DFT results

Ruddlesden-Popper SrGd2Al2O7 / r²SCAN and HSE06 / electronic permittivity 3.82 / ionic permittivity 17.5 / refractive index 1.95 / birefringence 0.005 / reflectance below the gap 0.104 / electronic polarisability 15.7 Å³ per formula unit
AgCrF5 (C2/m) / HSE06 / electronic permittivity 2.82 / refractive index 1.68 / birefringence 0.297 / reflectance below the gap 0.064 / electronic polarisability 8.91 Å³ per formula unit
Al2SiTe (I-42d) / r²SCAN and r²SCAN+rVV10 / electronic permittivity 9.69 / ionic permittivity 2.22 / refractive index 3.11 / birefringence 0.023 / reflectance below the gap 0.264 / electronic polarisability 18.6 Å³ per formula unit
SmSnF7 (P21/c) / r²SCAN / electronic permittivity 2.19 / ionic permittivity 3.91 / refractive index 1.48 / birefringence 0.006 / reflectance below the gap 0.037 / electronic polarisability 9.27 Å³ per formula unit
tetragonal CsPb2Cl5 (I4/mcm) / HSE06 / electronic permittivity 3.70 / refractive index 1.92 / birefringence 0.221 / reflectance below the gap 0.100 / electronic polarisability 26.8 Å³ per formula unit
Sr2Ca(AsO4)2 (R-3m) / HSE06 / electronic permittivity 3.07 / refractive index 1.75 / birefringence 0.020 / reflectance below the gap 0.075 / electronic polarisability 17.2 Å³ per formula unit
RbGaH2AsO4F3 (C2/c) / r²SCAN / electronic permittivity 2.31 / ionic permittivity 4.02 / refractive index 1.52 / birefringence 0.055 / reflectance below the gap 0.043 / electronic polarisability 11.6 Å³ per formula unit
YAgS2 (P3m1) / r²SCAN / electronic permittivity 6.20 / ionic permittivity 7.17 / refractive index 2.49 / birefringence 0.004 / reflectance below the gap 0.182 / electronic polarisability 14.1 Å³ per formula unit
RbHfF5 (Cmce) / HSE06 / electronic permittivity 2.22 / refractive index 1.49 / birefringence 0.015 / reflectance below the gap 0.039 / electronic polarisability 7.21 Å³ per formula unit
RbLaSiS4 (Pnma) / HSE06 / electronic permittivity 4.21 / refractive index 2.05 / birefringence 0.217 / reflectance below the gap 0.119 / electronic polarisability 22.8 Å³ per formula unit
PbO (lead(II) oxide) (P4/nmm) / PBE0 / electronic permittivity 4.89
ZnGaAlTe4 (I-4) / HSE06 / electronic permittivity 7.89 / refractive index 2.81 / birefringence 0.015 / reflectance below the gap 0.226 / electronic polarisability 35.2 Å³ per formula unit
CsP7 (Pbcm) / HSE06 / electronic permittivity 5.52 / refractive index 2.35 / birefringence 0.451 / reflectance below the gap 0.162 / electronic polarisability 30.0 Å³ per formula unit
Nb2P4O15 (P21) / HSE06 / electronic permittivity 2.73 / refractive index 1.65 / birefringence 0.035 / reflectance below the gap 0.060 / electronic polarisability 25.8 Å³ per formula unit
BaNiCr2O8 (R-3) / HSE06 / electronic permittivity 3.91 / refractive index 1.98 / birefringence 0.083 / reflectance below the gap 0.108 / electronic polarisability 18.6 Å³ per formula unit
SrV4O10 (P-1) / r²SCAN+U and HSE06 / electronic permittivity 4.49 / ionic permittivity 7.86 / refractive index 2.12 / birefringence 0.370 / reflectance below the gap 0.129 / electronic polarisability 24.7 Å³ per formula unit
Zr2Ni2InBi (I-42d) / r²SCAN / electronic permittivity 21.3 / ionic permittivity 5.65 / refractive index 4.62 / birefringence 0.006 / reflectance below the gap 0.415 / electronic polarisability 24.5 Å³ per formula unit
C12H20 (P-1) / HSE06 / electronic permittivity 2.67 / refractive index 1.63 / birefringence 0.141 / reflectance below the gap 0.058 / electronic polarisability 19.5 Å³ per formula unit
Cu3NiO(PO4)2 (P21/c) / HSE06 / electronic permittivity 3.52 / refractive index 1.88 / birefringence 0.075 / reflectance below the gap 0.093 / electronic polarisability 17.3 Å³ per formula unit
BeS (beryllium sulfide) (P63mc) / HSE06 / electronic permittivity 4.90 / refractive index 2.21 / birefringence 0.008 / reflectance below the gap 0.143 / electronic polarisability 3.89 Å³ per formula unit
Ba3Mn2O8 (barium manganate(V)) (R-3m) / HSE06 / electronic permittivity 3.77 / refractive index 1.94 / birefringence 0.009 / reflectance below the gap 0.102 / electronic polarisability 23.2 Å³ per formula unit
CuNbN2 (R-3m) / HSE06 / electronic permittivity 11.9 / refractive index 3.45 / birefringence 0.556 / reflectance below the gap 0.303 / electronic polarisability 9.28 Å³ per formula unit
Na4P2S6 (sodium hexathiohypodiphosphate) (C2/m) / HSE06 / electronic permittivity 3.64 / refractive index 1.91 / birefringence 0.117 / reflectance below the gap 0.097 / electronic polarisability 30.4 Å³ per formula unit
magnetoplumbite-type lead hexaaluminate / r²SCAN (remark: has imaginary modes) / electronic permittivity 3.41 / refractive index 1.85 / birefringence 0.025 / reflectance below the gap 0.088 / electronic polarisability 31.5 Å³ per formula unit / highest polar longitudinal frequency 892 cm-1
cubic perovskite KUO3 / r²SCAN+U and HSE06 / electronic permittivity 4.12 / ionic permittivity 13.4 / refractive index 2.03 / birefringence 0.000 / reflectance below the gap 0.115 / electronic polarisability 9.72 Å³ per formula unit
BaRu2Xe5F22 (Fmmm) / HSE06 / electronic permittivity 2.39 / refractive index 1.55 / birefringence 0.120 / reflectance below the gap 0.046 / electronic polarisability 43.1 Å³ per formula unit
YScO3 (yttrium scandate) (Imma) / r²SCAN (remark: has imaginary modes) / electronic permittivity 4.34 / refractive index 2.08 / birefringence 0.052 / reflectance below the gap 0.124 / electronic polarisability 7.87 Å³ per formula unit / highest polar longitudinal frequency 725 cm-1
InP3O9 (indium metaphosphate) (Cc) / r²SCAN / electronic permittivity 2.55 / lowest optical vibration at Γ 76 cm⁻¹ / highest vibration at Γ, with the longitudinal shift 1330 cm⁻¹ / mean frequency of the polar vibrations 236 cm⁻¹
Pd3P2Se6S2 (P-3m1) / HSE06 / electronic permittivity 6.61 / refractive index 2.57 / birefringence 0.018 / reflectance below the gap 0.194 / electronic polarisability 50.6 Å³ per formula unit
SrIn2P2 (P63/mmc) / HSE06 / electronic permittivity 9.60 / refractive index 3.10 / birefringence 0.087 / reflectance below the gap 0.262 / electronic polarisability 23.1 Å³ per formula unit
Sr3Bi2Te2S4 (R-3m) / r²SCAN and r²SCAN+rVV10 / electronic permittivity 8.36 / ionic permittivity 18.2 / refractive index 2.89 / birefringence 0.593 / reflectance below the gap 0.236 / electronic polarisability 55.0 Å³ per formula unit
Ba2SrUO6 (R-3) / HSE06 / electronic permittivity 3.69 / refractive index 1.92 / birefringence 0.022 / reflectance below the gap 0.100 / electronic polarisability 19.7 Å³ per formula unit